First-principles data

r2SCAN+D3(BJ) gives C₁₈H₁₄O₂Se₂ (P1̄, No. 2) an a-axis lattice constant of 3.859 Å, a cell parameter along the b axis of 10.03 Å, a cell parameter along the c axis of 10.79 Å, a crystallographic density Dx of 1.826 g/cc, a ⟨dNN⟩ of 1.174 Å and a shortest C–X distance (X in the first shell) of 1.083 Å.

DFT (r2SCAN) predicts that CuLaO₃ (R3̄c, No. 167) (+1.2% uniaxial strain along [0001]) has an a-axis lattice constant of 5.466 Å, a cell parameter along the c axis of 13.33 Å, a crystallographic density Dx of 7.232 g/cc, a ⟨dNN⟩ of 2.053 Å, a shortest Cu–X distance (X in the first shell) of 1.946 Å and a distance from copper to the furthest atom in its first coordination sphere of 1.946 Å. In the lab, unstrained CuLaO3 (trigonal, R-3c) shows a = 5.499, c = 13.217 Å.

DFT (r2SCAN) gives ordered RhCd₀.₅Hg₁.₅ (Cmmm, No. 65) (+1.5% uniaxial strain along [010]) an a-axis lattice constant of 4.208 Å, a cell parameter along the b axis of 13.07 Å, a cell parameter along the c axis of 3.938 Å, a crystallographic density Dx of 14.10 g/cc, a ⟨dNN⟩ of 2.842 Å and a shortest Cd–X distance (X in the first shell) of 2.882 Å.

DFT-PBEsol gives ordered SrS₀.₈Se₀.₂ (C2/m, No. 12) an a-axis lattice constant of 14.11 Å, a cell parameter along the b axis of 4.252 Å, a cell parameter along the c axis of 10.42 Å, a crystallographic density Dx of 3.939 g/cc, a ⟨dNN⟩ of 2.983 Å and a conventional unit cell angle β of 119.5 deg.